First-principles data

Compound  Space group  Method  Result
Ca2SnO2Se2  C2/m  r2SCAN  DOS effective mass md* of the conduction band 2.2 m₀; conduction-band effective DOS at 300 K 8.4e+19 cm⁻³; energy offset of the second conduction band from the first 2.49 eV; effective mass (holes) 0.66 m₀; mh* (DOS) 1.5 m₀; NV (300 K) 4.5e+19 cm⁻³
C22H30CoN12O8  P-1, no. 2  r2SCAN+rVV10  DOS effective mass md* of the conduction band 13 m₀; conduction-band effective DOS at 300 K 1.2e+21 cm⁻³; ΔE to next CB (same spin) 0.51 eV; separation between Ec↑ and Ec↓ 0.51 eV; mh* (DOS) 10 m₀; NV (300 K) 8.3e+20 cm⁻³
CuCoF5  Immm, no. 71  r2SCAN+U  DOS effective mass md* of the conduction band 42 m₀; conduction-band effective DOS at 300 K 6.8e+21 cm⁻³; ΔE to next CB (same spin) 0.19 eV; effective mass (holes) 1.7 m₀; mh* (DOS) 6.4 m₀; NV (300 K) 4.1e+20 cm⁻³
LiCaBO3  Pbca  r2SCAN  DOS effective mass md* of the conduction band 0.56 m₀; conduction-band effective DOS at 300 K 1e+19 cm⁻³; energy offset of the second conduction band from the first 0.23 eV; effective mass (holes) 3.2 m₀; mh* (DOS) 4.8 m₀; NV (300 K) 2.6e+20 cm⁻³
Dy(OH)2Cl  P21/m, no. 11  r2SCAN+rVV10  DOS effective mass md* of the conduction band 0.98 m₀; conduction-band effective DOS at 300 K 2.4e+19 cm⁻³; energy offset of the second conduction band from the first 0.82 eV
Np(PO4)F  P21/c, no. 14  r2SCAN  DOS effective mass md* of the conduction band 12 m₀; conduction-band effective DOS at 300 K 1.1e+21 cm⁻³; ΔE to next CB (same spin) 0.00 eV; effective mass (holes) 28 m₀; mh* (DOS) 14 m₀; NV (300 K) 1.3e+21 cm⁻³
Ni(BF4)2  C2/c, no. 15  r2SCAN+U+rVV10  DOS effective mass md* of the conduction band 23 m₀; conduction-band effective DOS at 300 K 2.7e+21 cm⁻³; ΔE to next CB (same spin) 0.00 eV; separation between Ec↑ and Ec↓ 2.49 eV; mh* (DOS) 20 m₀; NV (300 K) 2.2e+21 cm⁻³
cubic Pb2MgWO6  -  r2SCAN  DOS effective mass md* of the conduction band 2.7 m₀; conduction-band effective DOS at 300 K 1.1e+20 cm⁻³; energy offset of the second conduction band from the first 0.00 eV; effective mass (holes) 0.53 m₀; mh* (DOS) 1.2 m₀; NV (300 K) 3.3e+19 cm⁻³
SrCuNi2F8  Cmmm  r2SCAN+U  DOS effective mass md* of the conduction band 21 m₀; conduction-band effective DOS at 300 K 2.4e+21 cm⁻³; ΔE to next CB (same spin) 2.56 eV; effective mass (holes) 9.0 m₀; mh* (DOS) 13 m₀; NV (300 K) 1.2e+21 cm⁻³
Pb7V4O8F18  P21/c, no. 14  r2SCAN  DOS effective mass md* of the conduction band 8.4 m₀; conduction-band effective DOS at 300 K 6.1e+20 cm⁻³; energy offset of the second conduction band from the first 0.00 eV; effective mass (holes) 5.2 m₀; mh* (DOS) 9.1 m₀; NV (300 K) 6.9e+20 cm⁻³
P2Br4  P-1, no. 2  r2SCAN+rVV10  DOS effective mass md* of the conduction band 1.3 m₀; conduction-band effective DOS at 300 K 3.6e+19 cm⁻³; energy offset of the second conduction band from the first 0.78 eV; effective mass (holes) 1.7 m₀; mh* (DOS) 2.1 m₀; NV (300 K) 7.6e+19 cm⁻³
KCrHfS4  P2/m, no. 10  r2SCAN  DOS effective mass md* of the conduction band 2.5 m₀; conduction-band effective DOS at 300 K 9.9e+19 cm⁻³; ΔE to next CB (same spin) 0.04 eV; effective mass (holes) 0.84 m₀; mh* (DOS) 1.9 m₀; NV (300 K) 6.6e+19 cm⁻³
Rb2NaHgF6  I4/mmm  r2SCAN  DOS effective mass md* of the conduction band 1.8 m₀; conduction-band effective DOS at 300 K 6e+19 cm⁻³; separation between Ec↑ and Ec↓ 4.06 eV; effective mass (holes) 5.9 m₀; mh* (DOS) 5.0 m₀; NV (300 K) 2.8e+20 cm⁻³
GaC3H7S2  P-1, no. 2  r2SCAN+rVV10  DOS effective mass md* of the conduction band 0.89 m₀; conduction-band effective DOS at 300 K 2.1e+19 cm⁻³; energy offset of the second conduction band from the first 0.82 eV; effective mass (holes) 4.0 m₀; mh* (DOS) 6.3 m₀; NV (300 K) 3.9e+20 cm⁻³
C12H12Br2CuN2O3  P-1, no. 2  r2SCAN+rVV10  DOS effective mass md* of the conduction band 19 m₀; conduction-band effective DOS at 300 K 2.1e+21 cm⁻³; ΔE to next CB (same spin) 0.54 eV; mh* (DOS) 15 m₀; NV (300 K) 1.4e+21 cm⁻³; separation of the two highest valence bands in the VBM spin channel 0.28 eV
SnGeTe2  R3m  r2SCAN+rVV10  DOS effective mass md* of the conduction band 0.92 m₀; conduction-band effective DOS at 300 K 2.2e+19 cm⁻³; energy offset of the second conduction band from the first 1.30 eV; effective mass (holes) 0.38 m₀; mh* (DOS) 1.2 m₀; NV (300 K) 3.5e+19 cm⁻³
KNaZnS2  C2/c, no. 15  r2SCAN+rVV10  DOS effective mass md* of the conduction band 0.29 m₀; conduction-band effective DOS at 300 K 4e+18 cm⁻³; energy offset of the second conduction band from the first 0.98 eV; effective mass (holes) 1.8 m₀; mh* (DOS) 2.1 m₀; NV (300 K) 7.9e+19 cm⁻³
CsPb2BiBr8  P2/m  r2SCAN+rVV10  DOS effective mass md* of the conduction band 2.5 m₀; conduction-band effective DOS at 300 K 1e+20 cm⁻³; energy offset of the second conduction band from the first 0.14 eV; effective mass (holes) 0.98 m₀; mh* (DOS) 0.96 m₀; NV (300 K) 2.4e+19 cm⁻³
Cs3Tl3CrBr8  C2/m, no. 12  r2SCAN+U+rVV10  DOS effective mass md* of the conduction band 3.9 m₀; conduction-band effective DOS at 300 K 2e+20 cm⁻³; ΔE to next CB (same spin) 1.13 eV; separation between Ec↑ and Ec↓ 1.14 eV; effective mass (holes) 15 m₀; mh* (DOS) 6.4 m₀
SrZnAsH  P3m1, no. 156  r2SCAN  DOS effective mass md* of the conduction band 0.49 m₀; conduction-band effective DOS at 300 K 8.5e+18 cm⁻³; energy offset of the second conduction band from the first 1.35 eV; effective mass (holes) 0.54 m₀; mh* (DOS) 0.52 m₀; NV (300 K) 9.4e+18 cm⁻³
K3ErSi3O8(OH)2  Pnma, no. 62  r2SCAN  DOS effective mass md* of the conduction band 0.48 m₀; conduction-band effective DOS at 300 K 8.5e+18 cm⁻³; energy offset of the second conduction band from the first 0.80 eV; effective mass (holes) 12 m₀; mh* (DOS) 14 m₀; NV (300 K) 1.3e+21 cm⁻³
HfZrO4  I41/a, no. 88  r2SCAN  DOS effective mass md* of the conduction band 1.1 m₀; conduction-band effective DOS at 300 K 2.7e+19 cm⁻³; energy offset of the second conduction band from the first 0.17 eV; effective mass (holes) 1.9 m₀; mh* (DOS) 9.9 m₀; NV (300 K) 7.8e+20 cm⁻³
C4H6AgN3  I-42d, no. 122  r2SCAN+rVV10  DOS effective mass md* of the conduction band 6.3 m₀; conduction-band effective DOS at 300 K 3.9e+20 cm⁻³; energy offset of the second conduction band from the first 0.00 eV; effective mass (holes) 5.4 m₀; mh* (DOS) 8.4 m₀; NV (300 K) 6.1e+20 cm⁻³
Fr2CeAgBr6  Fm-3m  r2SCAN+U  DOS effective mass md* of the conduction band 10 m₀; conduction-band effective DOS at 300 K 8.5e+20 cm⁻³; ΔE to next CB (same spin) 0.00 eV; separation between Ec↑ and Ec↓ 0.89 eV; mh* (DOS) 22 m₀; NV (300 K) 2.5e+21 cm⁻³
Ca2MgCr2O8·2H2O  P-1, no. 2  r2SCAN+U  DOS effective mass md* of the conduction band 8.1 m₀; conduction-band effective DOS at 300 K 5.8e+20 cm⁻³; ΔE to next CB (same spin) 0.08 eV; separation between Ec↑ and Ec↓ 0.85 eV; effective mass (holes) 7.5 m₀; mh* (DOS) 6.4 m₀
Cs2WBr2Cl4  I4/mmm, no. 139  r2SCAN+U+rVV10  DOS effective mass md* of the conduction band 3.8 m₀; conduction-band effective DOS at 300 K 1.9e+20 cm⁻³; ΔE to next CB (same spin) 0.96 eV; effective mass (holes) 6.3 m₀; mh* (DOS) 7.4 m₀; NV (300 K) 5.1e+20 cm⁻³
CaMnInBr5  C2/c, no. 15  r2SCAN+U+rVV10  DOS effective mass md* of the conduction band 2.7 m₀; conduction-band effective DOS at 300 K 1.1e+20 cm⁻³; ΔE to next CB (same spin) 0.18 eV; effective mass (holes) 1.8 m₀; mh* (DOS) 2.1 m₀; NV (300 K) 7.5e+19 cm⁻³
Cs2Pd(N3)4  P21/c, no. 14  r2SCAN  DOS effective mass md* of the conduction band 8.6 m₀; conduction-band effective DOS at 300 K 6.3e+20 cm⁻³; energy offset of the second conduction band from the first 0.00 eV; effective mass (holes) 9.6 m₀; mh* (DOS) 14 m₀; NV (300 K) 1.3e+21 cm⁻³
Ba2Mg2MnF10  C2/m, no. 12  r2SCAN+U  DOS effective mass md* of the conduction band 0.36 m₀; conduction-band effective DOS at 300 K 5.4e+18 cm⁻³; ΔE to next CB (same spin) 1.34 eV; separation between Ec↑ and Ec↓ 0.44 eV; effective mass (holes) 34 m₀; mh* (DOS) 8.9 m₀
Sc2CBr2  R-3m, no. 166  r2SCAN+rVV10  DOS effective mass md* of the conduction band 2.6 m₀; conduction-band effective DOS at 300 K 1e+20 cm⁻³; energy offset of the second conduction band from the first 2.82 eV; effective mass (holes) 1.1 m₀; mh* (DOS) 2.4 m₀; NV (300 K) 9.4e+19 cm⁻³
FrAgH2  Fd-3m  r2SCAN  DOS effective mass md* of the conduction band 0.24 m₀; conduction-band effective DOS at 300 K 2.9e+18 cm⁻³; energy offset of the second conduction band from the first 1.39 eV; effective mass (holes) 1.4 m₀; mh* (DOS) 8.9 m₀; NV (300 K) 6.6e+20 cm⁻³
RbK3Te2  P-4m2, no. 115  r2SCAN+rVV10  DOS effective mass md* of the conduction band 0.31 m₀; conduction-band effective DOS at 300 K 4.4e+18 cm⁻³; energy offset of the second conduction band from the first 0.68 eV; effective mass (holes) 21 m₀; mh* (DOS) 13 m₀; NV (300 K) 1.2e+21 cm⁻³